Simulation summary

- Fe4CoPdNi2 in P4/mmm: EAM (force field) (remark: doubtful: it relaxed to a cell whose proportions differ from the given one's by over 8%) volume of the conventional unit cell 95.26 Å³, number of atoms in the cell 8
- CoNiAl in P3m1: MS-B86bl (remark: doubtful) volume of the conventional unit cell (6 atoms) 73.00 Å³, volume per atom 12.17 Å³
- HAsO3 in P1: r²SCAN volume of the conventional unit cell 180.4 Å³, number of atoms in the cell 15
- B2TaNbO8 in I-4m2: MACE-MPA-0+D3(BJ) (machine-learned potential) volume of the conventional unit cell 215.8 Å³, number of formula units Z 2
- STO in R3m: PBE volume of the conventional unit cell (hexagonal axes) 184.6 Å³, number of atoms in the cell 15, volume per atom 12.31 Å³
- Ta2Pd3Te5 in Pnma: r2SCAN+rVV10 volume of the conventional unit cell 986.8 Å³, number of atoms in the cell 40, volume per atom 24.67 Å³
- Pb4TiO10 in P-1: HSE06 volume of the conventional unit cell (30 atoms) 391.5 Å³
- RhPSe in P213: LDA volume of the conventional unit cell (Z = 4) 189.5 Å³
- GaAlO3 in R3m: PBEsol volume of the conventional unit cell (hexagonal axes, 15 atoms) 143.8 Å³, volume per atom 9.586 Å³
- GaVC2 in P63mc: PET-OMAD-S (machine-learned potential) volume of the conventional unit cell 94.86 Å³, number of atoms in the cell 8, volume per atom 11.86 Å³
- Cu2S in P43212: HSE06 volume of the conventional unit cell (12 atoms) 181.2 Å³
- Al7Si16AsO48 in P1: r2SCAN+rVV10 volume of the conventional unit cell 850.3 Å³, number of formula units Z 1
- Ca5Ni4V6O24 in I4122: HSE06 volume of the conventional unit cell (Z = 4) 1891 Å³
- Tc2AlSi in Fm-3m: r²SCAN volume of the conventional unit cell (Z = 4) 211.5 Å³, volume per atom 13.22 Å³
- La2Co4GeSb3 in P-4m2: r²SCAN volume of the conventional unit cell (Z = 1) 191.8 Å³
- yttrium chloride in Pm-3m: PBE volume of the conventional unit cell (Z = 1) 146.8 Å³
- Zr2TiO6 in P21/c: r²SCAN volume of the conventional unit cell 400.0 Å³, number of atoms in the cell 36, volume per atom 11.11 Å³
- Zn4SSe2Te in P3m1: MACE-MPA-0 (machine-learned potential) volume of the conventional unit cell (8 atoms) 194.2 Å³, volume per atom 24.27 Å³
- SnGeSi2Se8 in Pmmm: PBE+D3 volume of the conventional unit cell 288.8 Å³, number of formula units Z 1
- CaAsF5 in P21/c: r²SCAN volume of the conventional unit cell (Z = 4) 400.4 Å³
- ordered Pd2Ge0.5Si0.5 in Pnma: r²SCAN volume of the conventional unit cell 351.1 Å³, number of atoms in the cell 24
- Pd3AgAu2O6 in P2/m: MACE-MPA-0 (machine-learned potential) volume of the conventional unit cell (Z = 1) 167.5 Å³
- LaIr2B2 in Fddd: r²SCAN volume of the conventional unit cell (40 atoms) 613.2 Å³
- SnPt3O8 in C2/m: PET-OMAD-S (machine-learned potential) volume of the conventional unit cell 264.1 Å³, number of formula units Z 2